First-principles data

- MnGa2TeO8 in Cmmm, No. 65, at a temperature of 300 K: r2SCAN+U lattice thermal conductivity (a) 27 W/(m K), lattice thermal conductivity (b) 13 W/(m K), lattice thermal conductivity (c) 30 W/(m K)